First-principles data

At the DFT-r2SCAN level, SrCa2F7 [Cm] shows a total spin moment of 1.0 μB per formula unit.